First-principles data

Task: estimate the r2SCAN result for Ti3NbB4 [Pm, #6].
Answer: elastic constant (C46) -7.7 GPa

Task: estimate the r2SCAN result for MgAgP [F-43m, #216].
Answer: elastic constant (C11) 116 GPa, elastic constant (C12) 54.8 GPa and elastic constant (C44) 37.3 GPa

Q: What does r2SCAN give for In2F3 [C2/m, #12]?
A: The elastic constant (C11) is 48.7 GPa, the elastic constant (C12) is 21.7 GPa, the elastic constant (C13) is 28.5 GPa, the elastic constant (C22) is 98.1 GPa, the elastic constant (C23) is 26.9 GPa and the elastic constant (C33) is 57.9 GPa.

Q: What does r2SCAN+U give for CaY2VO6 [P1, #1]?
A: The elastic constant (C24) is 0.7 GPa, the elastic constant (C25) is -10.8 GPa, the elastic constant (C26) is 3.2 GPa, the elastic constant (C34) is -1.6 GPa, the elastic constant (C35) is 4.3 GPa and the elastic constant (C36) is -0.7 GPa.

Task: estimate the r2SCAN result for GdCoSi3 [I4mm, #107].
Answer: elastic constant (C11) 225 GPa, elastic constant (C12) 70.7 GPa, elastic constant (C13) 81.5 GPa, elastic constant (C33) 251 GPa, elastic constant (C44) 82.0 GPa and elastic constant (C66) 75.2 GPa

Task: estimate the r2SCAN result for ZnSbF7 [Imma, #74].
Answer: elastic constant (C44) 16.1 GPa, elastic constant (C55) 10.8 GPa and elastic constant (C66) 21.5 GPa

Q: What does r2SCAN+rVV10 give for Ag2IF·H2O [P21, #4]?
A: The elastic constant (C44) is 8.1 GPa, the elastic constant (C55) is 13.3 GPa, the elastic constant (C66) is 11.3 GPa, the elastic constant (C15) is -3.7 GPa, the elastic constant (C25) is 1.3 GPa and the elastic constant (C35) is -6.7 GPa.

Q: What does r2SCAN give for Y2SnF8 [C2/m, #12] (remark: elastically unstable)?
A: The elastic constant (C44) is 11.4 GPa, the elastic constant (C55) is 35.2 GPa, the elastic constant (C66) is 3.0 GPa, the elastic constant (C15) is -1.8 GPa, the elastic constant (C25) is -5.2 GPa and the elastic constant (C35) is -13.5 GPa.